First-principles data

Formula & Space group & Functional & Magnetic moment [μB/formula unit] \\
\hline
ScFeC$_2$ & P4/nmm & r2SCAN & 0.00 \\